DFT results

With r²SCAN, we obtain for Sc6As3SeS2 (C2/m) a bulk modulus of 93 GPa.

With r²SCAN, we obtain for Rh2CuAl4 (P4/mmm) a width of hyperbolic range of 0.00 eV and a mean interband ε2 from 800 to 2500 nm of 27.

Calculations on a Zn dopant on an In site (Zn_{In}) in In2Te3 (indium sesquitelluride) (I41md) (in the growth that favours it most) with r2SCAN+rVV10 with HSE06 band edges (remark: further charges may be stable) yield a formation energy with Fermi level in mid gap of 0.49 eV.

With HSE06 + SOC, we obtain for the interface of InAs with In0.1875Al0.8125As0.6875Sb0.3125 on a (110) InP substrate an electron barrier from the first layer into the second of 1.02 eV, a hole barrier from the first layer into the second of 0.219 eV, a theoretical first layer's gap of 0.375 eV and a theoretical second layer's gap of 1.61 eV.

With r²SCAN, we obtain for GaV2Nb (P4/mmm) a net moment of 0.00 μB per atom.

Calculations on SnHgTl2Cl4 (C2/m) with r2SCAN+rVV10 yield a mean electron mass of 0.39 electron masses.

With r²SCAN, we obtain for RbB3O5 (rubidium triborate) (P212121) a static permittivity of 5.2.

Calculations on Hf2GeTiO8 (Cmm2) (on the lattice of Hf2ZrTiO8) with PBEsol (remark: doubtful: two programs disagree under PBEsol) yield a lowest optical phonon at the zone centre (negative if imaginary) of -48.67 cm⁻¹.